Task: estimate the HSE06+D3 result for Au2SiS3 (Cmc21).
Answer: unit cell volume (24 atoms) 560.0 Å³ and volume per atom 23.33 Å³